Calculated properties

TiWO₄ in Cmmm, #65 by HSE → maximum magnitude of the atomic-sphere moment μ(W) 0.79 μ_B